First-principles data

Formula, Space group, Method, Remark, Spin polarisation of a current along its best direction [%], Largest altermagnetic splitting [eV], Mean altermagnetic splitting [eV]
Fe3Ir4Ga, No. 229, r2SCAN, not an altermagnet, 0.00, 0.00, 0.000